First-principles data

A (100) film of TlCu3Se2 (about 14 Å thick, with Te for the outermost Se) was studied in r²SCAN, where its density of states within about 0.2 eV of the Fermi energy equals 0.189 states/eV per atom.
Ta₂WMoP₄ [Amm2, #38] was studied in LAK, where its density of states within about 0.2 eV of the Fermi energy equals 0.345 states/eV per atom.
Within BLYP, MoFeGa [I4mm, #107] (remark: doubtful) is found to have a density of states within about 0.2 eV of the Fermi energy of 0.879 states/eV per atom and a ⟨vF⟩ of 2.603 10⁵ m/s.
In2SnN [P63/mmc] was studied in vdW-DF3-opt2, where its density of states within about 0.2 eV of the Fermi energy equals 0.462 states/eV per atom.
Within r2SCAN+SOC, V₃Cu₂ [I4/mmm, #139] is found to have a density of states within about 0.2 eV of the Fermi energy of 0.701 states/eV per atom.
ordered Ta₀.₁₂₅Nb₀.₈₇₅ [Immm, #71] (same cell size and shape as TaMo₇) was studied in HSE06, where its density of states within about 0.2 eV of the Fermi energy equals 1.073 states/eV per atom.
Ti₂MnIn [P4/mmm, #123] was studied in r²SCAN, where its density of states within about 0.2 eV of the Fermi energy equals 0.416 states/eV per atom and its ⟨vF⟩ equals 2.594 10⁵ m/s.
Within r2SCAN+rVV10, Ta₂CrMn₂Fe [C2/m, #12] (remark: doubtful) is found to have a density of states within about 0.2 eV of the Fermi energy of 0.754 states/eV per atom, a DOS spin polarization near EF of 7.42 % and a largest single-site spin moment (m_max) of 2.299 μB.
Within vdW-DF3-opt1, Zr₂PtGe [P2₁/m, #11] is found to have a density of states within about 0.2 eV of the Fermi energy of 0.797 states/eV per atom.
BaAu₄Bi₄ [I4/m, #87] was studied in PBEsol (remark: doubtful), where its density of states within about 0.2 eV of the Fermi energy equals 0.372 states/eV per atom.
The (110) surface of RhZn [Pm-3m] (10.5 Å film) was studied in BLYP (remark: doubtful: the k-mesh, or the interpolation on it, may be too coarse), where its density of states within about 0.2 eV of the Fermi energy equals 0.830 states/eV per atom.
ZrNiCuAl [P6̄m2, #187] was studied in optB88-vdW, where its density of states within about 0.2 eV of the Fermi energy equals 0.660 states/eV per atom.
Y₂ZrNiCu₂Al₃ [Amm2, #38] was studied in vdW-DF3-opt2, where its density of states within about 0.2 eV of the Fermi energy equals 0.784 states/eV per atom.
CaGe2P2 [R-3m] was studied in HSE06, where its density of states within about 0.2 eV of the Fermi energy equals 0.049 states/eV per atom.
KHf₂Cl₆ [P3̄1m, #162] was studied in PBEsol, where its density of states within about 0.2 eV of the Fermi energy equals 0.839 states/eV per atom.
NiPdZn₂As₂ [P4̄m2, #115] was studied in PBEsol, where its density of states within about 0.2 eV of the Fermi energy equals 0.345 states/eV per atom, its G_VRH equals 27.11 GPa, its polycrystalline Young's modulus (Hill) equals 75.74 GPa, its elastic modulus C11 equals 161.2 GPa, its elastic modulus C12 equals 90.68 GPa and its elastic modulus C13 equals 111.8 GPa.
Within r²SCAN, the (0001) surface of D024 ZrPd3 [P63/mmc] (20.7 Å film) is found to have a density of states within about 0.2 eV of the Fermi energy of 0.196 states/eV per atom.
Within r²SCAN, SrMgZrPt2 [I-4m2] is found to have a density of states within about 0.2 eV of the Fermi energy of 0.727 states/eV per atom, a Drude plasma energy ħω_p averaged over directions of 3.251 eV, an intraband plasma frequency ωp (E ∥ ab) of 3.332 eV, a ħω_p,c of 3.081 eV, an orientation-averaged ρλ product of 17.85 10⁻¹⁶ Ω m² and a basal-plane ρλ of 16.78 10⁻¹⁶ Ω m².
Within HISS, VRu₅ [Cmmm, #65] (same cell size and shape as VNi₅) is found to have a density of states within about 0.2 eV of the Fermi energy of 0.595 states/eV per atom.
TiVCSi [P3̄m1, #164] (-0.8% axial strain in the [0001] direction) was studied in PBEsol, where its density of states within about 0.2 eV of the Fermi energy equals 0.419 states/eV per atom, its strain energy equals 0.583 meV atom⁻¹ and its uniaxial stress (+ tensile, − compressive) equals -2.243 GPa.
Within EV93, PdIn₄ [P4/nbm, #125] is found to have a density of states within about 0.2 eV of the Fermi energy of 0.392 states/eV per atom.
VRh₂Ga [Fm3̄m, #225] was studied in r2SCAN+SOC, where its density of states within about 0.2 eV of the Fermi energy equals 0.998 states/eV per atom, its largest single-site spin moment (m_max) equals 1.553 μB and its largest orbital moment magnitude on any atom equals 0.009 μB.
Ni₃Au [P6₃/mmc, #194] was studied in r²SCAN, where its density of states within about 0.2 eV of the Fermi energy equals 1.163 states/eV per atom, its DOS spin polarization near EF equals -73.24 %, its G_VRH equals 51.05 GPa, its polycrystalline Young's modulus (Hill) equals 140.3 GPa, its elastic modulus C11 equals 246.4 GPa and its elastic modulus C12 equals 167.8 GPa.
Within vdW-DF2, K₂VBr₆ [C2/m, #12] is found to have a density of states within about 0.2 eV of the Fermi energy of 0.541 states/eV per atom, a DOS spin polarization near EF of 99.80 % and a largest single-site spin moment (m_max) of 1.290 μB.